Computed values

Task: estimate the r²SCAN+rVV10 result for Mg3Te2Se (Cmc21, orthorhombic).
Answer: total spin moment 0.00 μB/formula unit